Computed values

At the r²SCAN+rVV10 level, CsCe2CuSeS3 (Cmcm) shows an average Bader charge of Cs of 0.79 e, an average Bader charge of Ce of 1.83 e, an average Bader charge of Cu of 0.47 e, an average Bader charge of Se of -1.30 e and an average Bader charge of S of -1.21 e.
At the r²SCAN+rVV10 level, C8H20N10Ni (P2_1/c) shows an average Bader charge of Ni of 0.96 e, an average Bader charge of C of 0.99 e, an average Bader charge of N of -1.28 e and an average Bader charge of H of 0.19 e.
According to r2SCAN, Sr3Ir2Ge4 (C2/m) has an average Bader charge of Sr of 1.35 e, an average Bader charge of Ir of -1.14 e and an average Bader charge of Ge of -0.44 e.
According to r2SCAN, MgNb5Ru6 (Immm) has an average Bader charge of Mg of 1.59 e, an average Bader charge of Nb of 1.15 e and an average Bader charge of Ru of -1.22 e.
According to r2SCAN, GdZnIn (P63/mmc) has an average Bader charge of Gd of 1.38 e, an average Bader charge of Zn of -0.54 e and an average Bader charge of In of -0.83 e.
At the r2SCAN level, SrSi6 (Cmcm) shows an average Bader charge of Sr of 1.40 e and an average Bader charge of Si of -0.23 e.
According to r2SCAN, Mn5Ga2B2 (Cmce) has an average Bader charge of Mn of 0.48 e, an average Bader charge of Ga of -0.27 e and an average Bader charge of B of -0.93 e.
At the r2SCAN level, Sc4CoNi2Au (R-3m) shows an average Bader charge of Sc of 1.52 e, an average Bader charge of Co of -1.44 e, an average Bader charge of Ni of -1.37 e and an average Bader charge of Au of -1.90 e.